Co4CuAg [P4/mmm, no. 123] by GGA-PBEsol -> net magnetization 1.04 μ_B/atom
V6MnRu [Amm2, no. 38] by r²SCAN -> net magnetization 0.01 μ_B/atom
Mn3TeO6 [R-3, no. 148] by r2SCAN+rVV10 -> net magnetization 1.50 μ_B/atom
AcMoO3 [Imma, no. 74] by r2SCAN+U -> net magnetization 0.00 μ_B/atom
CrNi7 [P4/mmm, no. 123] by r²SCAN -> net magnetization 0.11 μ_B/atom
La3FeBi [Pm-3m] by r2SCAN+rVV10 -> net magnetization 0.00 μ_B/atom
BaFeRuAs2 [I-4m2, no. 119] by r²SCAN -> net magnetization 0.00 μ_B/atom
beta-V2O5 [P21/m] by r2SCAN+U -> net magnetization 0.00 μ_B/atom
BaMnPtO6(11-20) slab [P312, no. 149], 10.2 Å slab by r2SCAN+rVV10 -> net magnetization 0.11 μ_B/atom
SrCrTeO6 [P312, no. 149] by r²SCAN -> net magnetization 0.00 μ_B/atom
Sc3NbBe4Si4 [P-3m1, no. 164] by r²SCAN -> net magnetization 0.00 μ_B/atom
LaCrC2 [Amm2, no. 38], under 2 GPa by BLYP -> net magnetization 0.32 μ_B/atom
Cr2B, (010)-oriented film, around 7 angstroms thick, outermost chromium swapped out for molybdenum by r²SCAN (remark: doubtful) -> net magnetization 0.26 μ_B/atom
antifluorite K2ReCl6 [Fm-3m] by MS2 (remark: not the ground state) -> net magnetization 0.33 μ_B/atom
W3SiC [Cmcm, no. 63] by r²SCAN -> net magnetization 0.00 μ_B/atom
Heusler Ni2VSn [Fm-3m] by vdW-DF-cx (remark: in its own antiferromagnetic order) -> net magnetization 0.00 μ_B/atom